Sr₇Bi₂Sn₂₃O₃₂ (P1, #1)
functional: HSE06 hybrid DFT
total magnetic moment per atom: 0.0 Bohr magnetons per atom

RbMnF4·H2O (C2/c), (10-1) surface, ending in H over HO, from the bulk band edges
functional: HSE06 hybrid DFT
CBM depth below vacuum: 3.7 eV

Nb2CP (P63/mmc)
functional: r2SCAN meta-GGA
zz component of the Nb electric-field-gradient tensor in its principal axis system: 0.41 ×10²¹ V/m²
EFG asymmetry (Nb): 0.00
Nb NQCC (absolute value): 3.16 MHz
position of the highest-frequency peak in the niobium NQR spectrum: 0.526 MHz
zz component of the C electric-field-gradient tensor in its principal axis system: 0.36 ×10²¹ V/m²
EFG asymmetry (C): 0.00

2H-MoSeS (P63mc)
functional: r2SCAN meta-GGA
remark: signs depend on the cell's orientation
SHG coefficient d33: -47.6 pm/V
SHG coefficient d31: -3.33 pm/V

Y₂AgGa₈ (P4/mmm, #123)
functional: r2SCAN meta-GGA
elastic shear modulus: 33.4 GPa
Young's modulus (Y): 86.9 GPa
Poisson ratio: 0.30
mass density: 6.62 g/cc
bulk modulus B: 72.8 GPa
elastic anisotropy index Aᵁ: 0.20

ZrAg₄ (Pnma, #62)
functional: r2SCAN meta-GGA
ħω_p: 3.13 eV
v_F,rms: 3.87 ×10⁵ m/s
ρλ: 21.9 ×10⁻¹⁶ Ω m²
minimum plasma energy ħω_p: 2.86 eV
largest intraband plasma frequency: 3.42 eV
electrical resistivity times electron mean free path (ρ·λ) for transport along the best axis: 20.6 ×10⁻¹⁶ Ω m²

Sc₂Mg (Cmcm, #63)
functional: r2SCAN meta-GGA
average energy of a set of vacancies: 1.79 eV

Hf₂AlGe (P2₁/m, #11)
functional: r2SCAN meta-GGA
N(E_F): 0.44 per eV per atom

Ga₃AlNP₃ (Pmm2, #25)
functional: GFN1-xTB (tight binding)
remark: without LO-TO splitting
ω_max(Γ): 408 cm⁻¹

SrMgPdGe₂ (I-4m2, #119), shear strain of +3% between the [100] and [001] directions
functional: mBEEF
DOS within ~0.2 eV of E_F: 0.332 states/eV per atom
elastic strain energy: 1.916 meV/atom
shear stress τ: 1.387 GPa

Ti3Co2Ga3 (P-62m)
functional: HSEsol
calculated band gap: 0.0 eV

TlV₂O₄(IO₃)₃ (Ima2, #46)
functional: HSE06 hybrid DFT
calculated band gap: 2.8 eV

Cs₂Pb₂Te₃ (C2/c, #15), (1 1 1)-oriented surface
functional: r2SCAN+rVV10
surface energy per unit area: 0.3 J/m²

BaAg(SeO₄)₂ (P-1, #2)
functional: r2SCAN meta-GGA
average net Bader charge per Ag atom: 1.17 e
average net Bader charge per Ba atom: 1.70 e
average net Bader charge per Se atom: 2.91 e
average net Bader charge per O atom: -1.09 e

Zr₂Ni₂Ge (C2/c, #15)
functional: r2SCAN meta-GGA
product of resistivity and electron mean free path along the least favourable axis: 18.8 ×10⁻¹⁶ Ω m²

orthorhombic Zr₃AlN(001)/orthorhombic BaPdS₂(010) junction
functional: r2SCAN+rVV10
remark: this method failed a lab check: work of separation
work of interfacial separation: 2.50 J/m²

ordered Si₀.₅Ge₀.₅ (F-43m, #216), interstitial Fe diffusion, ordered zinc-blende, charge state +1, unpaired electrons: 3
functional: HSE06 hybrid DFT
remark: The search reached its limit of time before it had tried every likely hop, so a lower path is likelier than usual
migration barrier for 3D diffusion: 0.65 eV

Sr₂GeO₄ (P2₁/c, #14)
functional: r2SCAN meta-GGA
strongest infrared line wavenumber: 709 cm⁻¹
I_IR of the strongest band: 476 km/mol
IR intensity summed over all modes: 3784 km/mol
largest ω_LO among the polar modes: 841 cm⁻¹

GaBAsSb (Pmm2, #25)
functional: PET-OMAD-S (machine-learned potential)
K_0: 79 GPa

TlGdW₂O₈ (C2/c, #15)
functional: r2SCAN meta-GGA
average net Bader charge per Tl atom: 0.85 e
average net Bader charge per Gd atom: 2.27 e
average net Bader charge per W atom: 3.07 e
average net Bader charge per O atom: -1.16 e

Ca₃Cu₄Sn₄ (Immm, #71)
functional: r2SCAN meta-GGA
unscreened Drude plasma energy: 3.89 eV
minimum unscreened plasma energy over polarizations: 3.52 eV
ħω of the lowest plasmon: 13.33 eV
absorptance averaged over the solar spectrum in the opaque limit: 47 %
daylight transmittance of a 10 nm film: 34 %
spectral width of the indefinite-permittivity range: 0.00 eV

TaCu2Zn3 (P4/mmm)
functional: r2SCAN meta-GGA
K_0: 149 GPa

Ba₃Ga₂Sn₄ (C2/m, #12)
functional: r2SCAN meta-GGA
450 nm reflectance: 46 %
550 nm reflectance: 43 %
633 nm reflectance: 43 %
650 nm reflectance: 43 %

LaZnAl3 (I-4m2)
functional: r2SCAN meta-GGA
unscreened Drude plasma energy: 3.51 eV
minimum unscreened plasma energy over polarizations: 3.17 eV
ħω of the lowest plasmon: 13.30 eV
absorptance averaged over the solar spectrum in the opaque limit: 38 %
daylight transmittance of a 10 nm film: 16 %
spectral width of the indefinite-permittivity range: 0.00 eV